TaVMoRu in P4mm | PET-MAD-S 1.6 (machine-learned potential) | lowest optical-branch frequency at the BZ center (negative for an imaginary mode): 124.6 cm⁻¹
lanthanum tin selenide La$_4$SnSe$_3$ in No. 139, [100] axis strained by +1.6%, remaining dimensions unchanged | MACE-MPA-0 (machine-learned potential) | lowest optical-branch frequency at the BZ center (negative for an imaginary mode): 61.01 cm⁻¹
anti-ThCr2Si2-type BiLa$_2$O$_2$ | hybrid DFT (HSE06) | lowest optical-branch frequency at the BZ center (negative for an imaginary mode): 56.61 cm⁻¹
Ti-Os compound Ti$_2$Os in No. 164 | DFT (r2SCAN) | lowest optical-branch frequency at the BZ center (negative for an imaginary mode): 134.9 cm⁻¹
strontium silver antimonide SrAgSb in No. 187 | DFT (PBEsol) | lowest optical-branch frequency at the BZ center (negative for an imaginary mode): 52.79 cm⁻¹
CaIrMnSi2 in I-4m2 | DFT (PBEsol) | lowest optical-branch frequency at the BZ center (negative for an imaginary mode): 157.5 cm⁻¹
L12 Pt$_3$Ti in No. 221 | MACE-MPA-0 (machine-learned potential) | lowest optical-branch frequency at the BZ center (negative for an imaginary mode): 117.7 cm⁻¹
Cd-Co-Ni-Pb compound CdCoNiPb in No. 216, in the CdRhNiPb lattice | DFT (PBEsol) | lowest optical-branch frequency at the BZ center (negative for an imaginary mode): 98.47 cm⁻¹
ScMo5 in C2/m, +1.5% biaxial strain in the (001) plane | DFT (PBEsol) | lowest optical-branch frequency at the BZ center (negative for an imaginary mode): 141.1 cm⁻¹
L12 Co$_3$Ta in No. 221, under biaxial strain of +2.4% in the (111) plane | hybrid DFT (HSE06) | lowest optical-branch frequency at the BZ center (negative for an imaginary mode): 160.4 cm⁻¹
Sc-Pt-In compound Sc$_3$PtIn$_2$ in No. 123 | BLYP | lowest optical-branch frequency at the BZ center (negative for an imaginary mode): 45.44 cm⁻¹
molybdenum tungsten boride MoWB in No. 63 | hybrid DFT (HSE06) | lowest optical-branch frequency at the BZ center (negative for an imaginary mode): 142.6 cm⁻¹
Zn$_2$SiO$_4$ (zinc silicate) in No. 55 | DFT (r2SCAN) | lowest optical-branch frequency at the BZ center (negative for an imaginary mode): 81.35 cm⁻¹ | mean phonon thermal conductivity κ$_{ph}$ at a temperature of 300 K: 7.021 W m⁻¹ K⁻¹ | directionally averaged lattice thermal conductivity at 300 K without isotope scattering: 7.098 W m⁻¹ K⁻¹
VS (vanadium monosulfide) in No. 62, under biaxial strain of +0.5% in the (001) plane | DFT (r2SCAN) | lowest optical-branch frequency at the BZ center (negative for an imaginary mode): 108.9 cm⁻¹
lithium zinc tin telluride Li$_2$ZnSnTe$_4$ in No. 121 | DFT (r2SCAN) | lowest optical-branch frequency at the BZ center (negative for an imaginary mode): 50.28 cm⁻¹ | mean phonon thermal conductivity κ$_{ph}$ at a temperature of 300 K: 6.946 W m⁻¹ K⁻¹ | κ$_L$ (⊥ c, 300 K): 8.347 W m⁻¹ K⁻¹ | directionally averaged lattice thermal conductivity at 300 K without isotope scattering: 7.196 W m⁻¹ K⁻¹
V-Ir-Co compound VIrCo in No. 194 | SevenNet-0 (machine-learned potential) | lowest optical-branch frequency at the BZ center (negative for an imaginary mode): 65.43 cm⁻¹